Computed values

* YPSe (Pnma): r2SCAN mean Bader basin volume (Y) 14.4 Å³, mean Bader basin volume (P) 21.2 Å³, mean Bader basin volume (Se) 27.9 Å³
* SrFeGe (P4/nmm): r2SCAN electrons per atom (filled shells, Fe 3d) 6.7, band centre from the Fermi level (filled shells, Fe 3d) -2.61 eV, electrons per atom (filled shells, Ge 4s) 1.6, band centre from the Fermi level (filled shells, Ge 4s) -8.45 eV, electrons per atom (filled shells, Ge 4p) 3.9, band centre from the Fermi level (filled shells, Ge 4p) -2.19 eV
* Ag2MgF8 (P2_1/c), (001) surface plane, F (out of AgF) termination above F, Ag (out of AgF), F, F, Mg, F, F, AgF, F, F, AgF and F: r2SCAN surface energy 0.53 J/m2
* NbRu2 (Immm): SOGGA lowest optical phonon at the zone centre (negative if imaginary) 113.4 cm⁻¹
* Y3IrAu2In3 (P-62m): r2SCAN resistivity times mean free path along worst axis 32.8 ×10⁻¹⁶ Ω m²
* MgTa5Ir6 (Immm): r2SCAN formation energy -0.66 eV/atom
* MgWO4 (I4_1/a): PBEsol formation energy -2.40 eV/atom [experiment: MgWO4 (P2/c): formation enthalpy -1516 kJ/mol (298 K)]
* layered hexagonal MgMoN2, under +3% shear between [11-20] and [0001]: HSE06 onset of strong absorption (10 per μm) 2.639 eV, reflectance at 589 nm 30.57 %, refractive index at 589 nm 3.473, extinction coefficient at 589 nm 0.001, refractive index at 193 nm 3.185, extinction coefficient at 193 nm 1.543
* CuFeRhS4 (P4122): HSE06 calculated least direct gap 0.50 eV
* CaHf2N2 (R-3m), (01-18) surface plane: r2SCAN surface energy 1.48 J/m2
* Ba3ScTe5 (P6_3/mcm), conduction-band electrons: HSE06 + spin-orbit coupling highest power factor over relaxation time (300 K) 0.026 ×10¹⁰ W/(m K² s)
* Ag2MgGeO4 (I-4): r2SCAN shifted to the HSE06 gap calculated onset above band gap 0.26 eV, onset of direct absorption at 10 per μm 4.80 eV, direct absorption at 589 nm 0.00 per μm, efficiency of an ideal solar cell 0.5 μm thick by direct absorption 14.5 %
* Ti2CuAl3 (P6_3/mmc): HSE06 density of states within about 0.4 eV of the Fermi level 0.369 states/eV per atom, spin polarisation near the Fermi level -35.90 %, largest spin moment on one atom 0.814 μB
* TlBe2CrF8 (R-3): r2SCAN+U site moments (Cr) 2.42 μB
* β-MgCl2 (P-3m1), conduction-band electrons: r2SCAN + spin-orbit coupling highest power factor over relaxation time (300 K) 2.6 ×10¹⁰ W/(m K² s), highest power factor over relaxation time (600 K) 7.2 ×10¹⁰ W/(m K² s), highest power factor over relaxation time (900 K) 13 ×10¹⁰ W/(m K² s)
* Sc2Fe3Ir (P63/mmc): r2SCAN reflectance (450 nm) 48 %, reflectance (550 nm) 51 %, reflectance (633 nm) 60 %, reflectance (650 nm) 62 %